Calculated properties

compound  space group  method  CIELAB lightness  CIELAB a*  yellowness (b*)  C* value in CIELAB color space
CaAu3Ga2  P6_3/mmc  r²SCAN  86  -1  2  2